K3Ba3NbO7 in R3 was studied in DFT-HSE06, where its magnetic moment per formula unit equals 0.00 μB. Within r²SCAN+rVV10, rock-salt lead monoselenide is found to have a magnetic moment per formula unit of 0.00 μB.